Calculated properties

Within r²SCAN+rVV10, BeAl2SiN4 (I-42m) is found to have a unit cell volume of 149.9 Å³, a number of atoms in the cell of 16 and a volume per atom of 9.370 Å³. Within PET-OMAD-S (machine-learned potential), Hf3Ge2 (P6_3/mmc) is found to have a unit cell volume (10 atoms) of 216.4 Å³. Within SevenNet-0 (machine-learned potential), LiAgAl2Sn2Se8 (Imm2) is found to have a unit cell volume of 680.3 Å³ and a number of atoms in the cell of 28. PtNi2 (I4_1/amd) was studied in PET-OMat-S (machine-learned potential), where its unit cell volume equals 300.6 Å³ and its number of formula units Z equals 8. RbCoO2 (P21/c) was studied in r²SCAN+U, where its unit cell volume equals 281.4 Å³ and its number of formula units Z equals 4. WC (P63mc) was studied in DFT-r2SCAN, where its unit cell volume equals 50.14 Å³ and its number of formula units Z equals 2. Within DFT (LDA), Nb4Ag3 (P6/mmm) is found to have a unit cell volume (Z = 1) of 118.7 Å³. Within DFT-HSE06, FrPtF6 (R-3m) (remark: doubtful: the cell isn't fully relaxed) is found to have a unit cell volume (hexagonal axes) of 490.6 Å³ and a number of atoms in the cell of 24. LiRhZnSn (F-43m) was studied in DFT-r2SCAN, where its unit cell volume equals 242.2 Å³ and its number of formula units Z equals 4. Within DFT-HSE06, K4CuP2S8 (P-1) is found to have a unit cell volume (15 atoms) of 409.5 Å³. Within DFT-PBEsol, TaNb3C5 (Cm) is found to have a unit cell volume of 213.2 Å³, a number of formula units Z of 2 and a volume per atom of 11.85 Å³. NiAs-type TiSe was studied in SevenNet-0 (machine-learned potential), where its unit cell volume equals 69.10 Å³ and its number of formula units Z equals 2. Within r²SCAN+D3(BJ), ZrNb2ReS8 (P3m1) is found to have a unit cell volume (Z = 1) of 236.7 Å³. Ca3N2 (P-3m1) was studied in DFT-HSE06, where its unit cell volume (5 atoms) equals 86.18 Å³. Within DFT-r2SCAN, YNiC2 (Amm2) is found to have a unit cell volume of 96.88 Å³ and a number of formula units Z of 2. SrRuS3 (Pnma) was studied in DFT-PBEsol, where its unit cell volume (Z = 4) equals 382.0 Å³. Co2CuAl4 (R-3m) was studied in SevenNet-0 (machine-learned potential), where its unit cell volume (hexagonal axes) equals 279.0 Å³, its number of formula units Z equals 3 and its volume per atom equals 13.29 Å³. Ti6SnN3 (P6_3/mmc) was studied in DFT-r2SCAN, where its unit cell volume equals 263.6 Å³ and its number of formula units Z equals 2. Within DFT-r2SCAN, Re8OsPt (P21/m) is found to have a unit cell volume of 292.2 Å³, a number of formula units Z of 2 and a volume per atom of 14.61 Å³. CaEuV2O8 (I-4m2) was studied in DFT-r2SCAN, where its unit cell volume equals 333.8 Å³ and its number of atoms in the cell equals 24. Be3CdSe4 (P-43m) was studied in DFT-r2SCAN, where its unit cell volume equals 159.6 Å³ and its number of formula units Z equals 1. Within DFT-r2SCAN, PdAg5 (Cmmm) is found to have a unit cell volume of 202.3 Å³ and a number of formula units Z of 2. Within r²SCAN+rVV10, La3TiO (Pm-3m) is found to have a unit cell volume of 129.2 Å³, a number of formula units Z of 1 and a volume per atom of 25.84 Å³. Within TM, CuSnAsTe (R3m) is found to have a unit cell volume (hexagonal axes) of 317.9 Å³, a number of atoms in the cell of 12 and a volume per atom of 26.49 Å³. CaGeIn4S8 (R3m) was studied in DFT-r2SCAN, where its unit cell volume (hexagonal axes) equals 1015 Å³ and its number of formula units Z equals 3. Within DFT-PBEsol, TiS (P4/nmm) (remark: doubtful: it relaxed to a cell whose proportions differ from the given one's by over 8%) is found to have a unit cell volume of 59.06 Å³ and a number of formula units Z of 2. Cs2CaCu2S4 (C2/m) was studied in DFT-PBEsol, where its unit cell volume (Z = 2) equals 441.4 Å³. TaV2B6 (P6/mmm) was studied in DFT-PBE, where its unit cell volume (9 atoms) equals 74.79 Å³. TaWMo4RuIr (Pmm2) was studied in DFT-HSE06, where its unit cell volume equals 123.1 Å³ and its number of atoms in the cell equals 8. Hg2GeTe4 (Fmm2) was studied in DFT-HSE06, where its unit cell volume (28 atoms) equals 986.5 Å³. Mg2HgZn2Te5 (I-4m2) was studied in AM05, where its unit cell volume equals 651.5 Å³, its number of formula units Z equals 2 and its volume per atom equals 32.57 Å³. SnPS3 (R-3) was studied in rVV10, where its unit cell volume (hexagonal axes, 30 atoms) equals 738.9 Å³.